Simulation summary

C$_{10}$H$_{12}$N$_{2}$O$_{5}$ [P2$_{1}$, No. 4]
functional: r²SCAN+rVV10
density of states effective mass for electrons: 5.6 m0
electron effective density of states (Nc) at room temperature: 3.3e+20 per cm³
spacing of the two lowest CBs: 0.09 eV
hole eff. mass: 4.7 m0
density of states effective mass of holes: 5.8 m0
effective DOS N$_{v}$ (T = 300 K): 3.5e+20 per cm³

C$_{10}$H$_{8}$N$_{2}$S$_{2}$ [C222$_{1}$, No. 20]
functional: r²SCAN+rVV10
density of states effective mass for electrons: 10 m0
electron effective density of states (Nc) at room temperature: 8.1e+20 per cm³
spacing of the two lowest CBs: 0.00 eV
hole eff. mass: 9.3 m0
density of states effective mass of holes: 11 m0
effective DOS N$_{v}$ (T = 300 K): 9.7e+20 per cm³

C$_{8}$H$_{4}$N$_{2}$ [Pmn2$_{1}$, No. 31]
functional: r²SCAN+rVV10
density of states effective mass for electrons: 5.0 m0
electron effective density of states (Nc) at room temperature: 2.8e+20 per cm³
spacing of the two lowest CBs: 0.00 eV
hole eff. mass: 3.2 m0
density of states effective mass of holes: 6.5 m0
effective DOS N$_{v}$ (T = 300 K): 4.2e+20 per cm³

C$_{16}$H$_{12}$O [P$\bar{1}$, No. 2]
functional: r²SCAN+rVV10
density of states effective mass for electrons: 3.1 m0
electron effective density of states (Nc) at room temperature: 1.4e+20 per cm³
spacing of the two lowest CBs: 0.20 eV
hole eff. mass: 4.4 m0
density of states effective mass of holes: 3.5 m0
effective DOS N$_{v}$ (T = 300 K): 1.7e+20 per cm³